{"compound": "FeCo(110) [Pm-3m]/Sc2O3(110) [Ia-3] junction", "method": "r2SCAN+rVV10", "remark": "this method failed a lab check: work of separation", "work of separation [J/m2]": 1.44}
{"compound": "Ir(100) [Fm-3m]/NiGe(011) [Pnma] junction", "method": "r2SCAN+rVV10", "work of separation [J/m2]": 3.79, "minimum distance across the interface d_min [Å]": 2.34, "work function of Ir minus that of NiGe [eV]": 0.931}
{"compound": "PbSe(100) [Fm-3m]/CoF2(100) [P42/mnm] junction", "method": "r2SCAN+rVV10", "work of separation [J/m2]": 0.316, "minimum distance across the interface d_min [Å]": 2.86, "interface dipole potential [eV]": -0.367}
{"compound": "P43212 ZnP2(001) on R-3m RbHoO2(0001)", "method": "r2SCAN+rVV10", "work of separation [J/m2]": 0.23, "minimum distance across the interface d_min [Å]": 3.40, "interface dipole potential [eV]": 2.06}
{"compound": "4H SiC(0001)A/Zn2SnO4(101) [Imma] [spinel (111)] junction", "method": "r2SCAN+rVV10", "work of separation [J/m2]": 5.13, "minimum distance across the interface d_min [Å]": 1.71}
{"compound": "AlP(110) [F-43m]/NiF2(100) [P42/mnm] junction", "method": "r2SCAN+rVV10", "work of separation [J/m2]": 1.38, "minimum distance across the interface d_min [Å]": 1.75, "interface dipole potential [eV]": -0.294}
{"compound": "Re(0001) on Mo2N(001)", "method": "r2SCAN+rVV10", "work of separation [J/m2]": 4.11, "effective work of adhesion min(W_sep, 2γ_metal) [J/m2]": 4.11, "angle of contact [degrees]": 73.6, "interface distance d_int [Å]": 2.27}
{"compound": "HfSiO4(110) [I41/amd]/MgH2(100) [P42/mnm] junction, coincidence cell 2", "method": "r2SCAN+rVV10", "work of separation [J/m2]": 2.12, "minimum distance across the interface d_min [Å]": 1.92, "interface dipole potential [eV]": 0.937}
{"compound": "Mg3P2(100) [Ia-3]/BaTiO3(100) [P4mm] junction", "method": "r2SCAN+rVV10", "work of separation [J/m2]": 0.884, "minimum distance across the interface d_min [Å]": 2.01, "interface dipole potential [eV]": -0.285}
{"compound": "TaO2(100) [P42/mnm]/Se(10-10) [P3121] junction", "method": "r2SCAN+rVV10", "remark": "this method failed a lab check: work of separation", "work of separation [J/m2]": 1.01}
{"compound": "Pnma GdGaO3(001) on P-3m1 CaMg2Bi2(10-11)", "method": "r2SCAN+rVV10", "work of separation [J/m2]": 1.03, "minimum distance across the interface d_min [Å]": 1.95, "interface dipole potential [eV]": -0.895}
{"compound": "Ag2BaS2(0001) [P-3m1]/LuNbO4(010) [C2/c] junction", "method": "r2SCAN+rVV10", "work of separation [J/m2]": 0.49, "minimum distance across the interface d_min [Å]": 2.44, "interface dipole potential [eV]": 0.26}
{"compound": "SnF3(111) [Fm-3m]/Sb2Te2Se(0001) [R-3m] junction", "method": "r2SCAN+rVV10", "work of separation [J/m2]": 0.17, "minimum distance across the interface d_min [Å]": 2.99, "interface dipole potential [eV]": 0.87}
{"compound": "C2/m MnPS3(001) on Fm-3m K2Se(111)", "method": "r2SCAN+rVV10", "work of separation [J/m2]": 0.192, "minimum distance across the interface d_min [Å]": 3.25, "interface dipole potential [eV]": 0.986}
{"compound": "GeSe(100) [Pnma]/Te(10-10) [P3121] junction", "method": "r2SCAN+rVV10", "work of separation [J/m2]": 0.32, "minimum distance across the interface d_min [Å]": 3.23, "interface dipole potential [eV]": -0.03}
{"compound": "InP(110) [F-43m]/KAuO2(010) [Pmmm] junction, coincidence cell 2", "method": "r2SCAN+rVV10", "work of separation [J/m2]": 0.257, "minimum distance across the interface d_min [Å]": 3.12, "interface dipole potential [eV]": 1.16}
{"compound": "MoC(10-10) [P-6m2]/Ti5Si3(10-10) [P63/mcm] junction", "method": "r2SCAN+rVV10", "work of separation [J/m2]": 5.01, "minimum distance across the interface d_min [Å]": 2.00, "work function of MoC minus that of Ti5Si3 [eV]": 1.61}
{"compound": "Ti2AlN(0001) [P63/mmc]/BeO(10-10) [P63mc] junction", "method": "r2SCAN+rVV10", "remark": "this method failed a lab check: work of separation", "work of separation [J/m2]": 1.68}
{"compound": "In2Si2O7(110) [C2/m]/HfSe2(0001) [P-3m1] junction", "method": "r2SCAN+rVV10", "work of separation [J/m2]": 0.363, "minimum distance across the interface d_min [Å]": 2.96, "interface dipole potential [eV]": 0.699}
{"compound": "Pm-3m VIr3(111) on Pm-3m ZrRh3(111)", "method": "r2SCAN+rVV10", "work of separation [J/m2]": 5.79, "minimum distance across the interface d_min [Å]": 2.61, "work function of VIr3 minus that of ZrRh3 [eV]": 0.85}
{"compound": "LaSe(100) [Fm-3m]/W2C(101) [Pbcn] junction", "method": "r2SCAN+rVV10", "work of separation [J/m2]": 1.99, "minimum distance across the interface d_min [Å]": 2.51, "work function of LaSe minus that of W2C [eV]": -2.23}
{"compound": "Dy2O2Te(102) [I4/mmm]/Ag2BaGeS4(110) [I-42m] junction", "method": "r2SCAN+rVV10", "work of separation [J/m2]": 0.83, "minimum distance across the interface d_min [Å]": 2.25, "interface dipole potential [eV]": -0.79}
{"compound": "AlGaAs2(112) [P-4m2] [zincblende (110)]/La2Si2O7(011) [P21/c] junction", "method": "r2SCAN+rVV10", "work of separation [J/m2]": 0.87, "minimum distance across the interface d_min [Å]": 1.80, "interface dipole potential [eV]": 2.81}
{"compound": "SnS2(0001) [P-3m1]/RbTmS2(10-14) [R-3m] junction", "method": "r2SCAN+rVV10", "work of separation [J/m2]": 0.275, "minimum distance across the interface d_min [Å]": 3.31, "interface dipole potential [eV]": 0.535}